DFT results

At the r2SCAN level, Ba2Zn2(AsO4)2(TeO3) (space group P21/c) shows a ΔH_f of -1.97 eV/atom.